Within HSE, CdHgZn2S3Se (space group No. 8) is found to have a conventional cell volume of 376.6 Å³ and a number of formula units Z of 2.
CaGeP2 (space group No. 15) was studied in r²SCAN, where its conventional cell volume equals 1438 Å³ and its number of formula units Z equals 16.
Within DFT-LDA, FeCo2Ni (space group No. 123) is found to have a conventional cell volume of 41.33 Å³ and a number of formula units Z of 1.
Within r²SCAN, HfTiN2 (space group C2/m) is found to have a conventional cell volume of 170.3 Å³, a number of atoms in the cell of 16 and a volume per atom of 10.64 Å³.
Within PET-MAD-S 1.6 (machine-learned potential), Ga2AlAsSb2 (space group No. 156) is found to have a conventional cell volume (Z = 1) of 162.4 Å³ and a volume per atom of 27.06 Å³.
Within r²SCAN, V3SnC2 (space group No. 194) is found to have a conventional cell volume of 141.9 Å³ and a number of atoms in the cell of 12.
Within PBE+D3, PbHg6S7 (space group No. 160) is found to have a conventional cell volume (hexagonal axes) of 1155 Å³ and a number of formula units Z of 3.
ZrSn3Se2S6 (space group No. 12) was studied in PBE+D3(BJ), where its conventional cell volume equals 554.3 Å³ and its number of atoms in the cell equals 24.
gallium antimonide was studied in GGA-PBEsol, where its conventional cell volume (Z = 4) equals 228.0 Å³ and its volume per atom equals 28.50 Å³.
K3Co2BiO6 (space group No. 12) was studied in HSE (remark: not the ground state), where its conventional cell volume (24 atoms) equals 327.1 Å³.
kyawthuite (bismuth antimonate) was studied in r²SCAN, where its conventional cell volume equals 315.4 Å³, its number of atoms in the cell equals 24 and its volume per atom equals 13.14 Å³.
Pb2GaSbO6 (space group P4/mmm) was studied in GGA-PBE, where its conventional cell volume (10 atoms) equals 130.3 Å³.
Within HSE, Bi2Si3O9 (space group No. 176) is found to have a conventional cell volume of 393.4 Å³ and a number of formula units Z of 2.
Sc5SiS5 (space group No. 12) was studied in MACE-MPA-0 (machine-learned potential), where its conventional cell volume equals 433.6 Å³ and its number of atoms in the cell equals 22.
Within SCAN+rVV10, Ga2AlBN4 (space group P-42m) is found to have a conventional cell volume of 76.45 Å³ and a number of formula units Z of 1.
La2GeBr2 (space group No. 166) was studied in PET-OMAD-S+D3(BJ) (machine-learned potential), where its conventional cell volume (hexagonal axes, 15 atoms) equals 457.4 Å³.
Within r²SCAN, Y2Ru4Ge2AsP (space group No. 38) is found to have a conventional cell volume of 341.0 Å³ and a number of formula units Z of 2.
Cu(NO3)2 (space group P-1) was studied in r2SCAN+rVV10, where its conventional cell volume equals 93.87 Å³, its number of atoms in the cell equals 9 and its volume per atom equals 10.43 Å³.
Ti2NbN3 (space group No. 71) was studied in PET-OMat-S (machine-learned potential), where its conventional cell volume (12 atoms) equals 121.3 Å³ and its volume per atom equals 10.11 Å³.
Within r2SCAN+rVV10, Ta4WSb3As (space group Cm) is found to have a conventional cell volume (Z = 2) of 357.7 Å³.
YPt2InSb (space group No. 129) was studied in r²SCAN, where its conventional cell volume (Z = 2) equals 223.9 Å³.
YGaAlN3 (space group No. 8) was studied in GGA-PBE, where its conventional cell volume (Z = 4) equals 314.2 Å³.
Within DFT-LDA, silica (space group No. 141) is found to have a conventional cell volume of 101.5 Å³, a number of formula units Z of 4 and a volume per atom of 8.460 Å³.
Within r2SCAN+U, Nd3FeO6 (space group Cmc21) is found to have a conventional cell volume of 600.8 Å³ and a number of atoms in the cell of 40.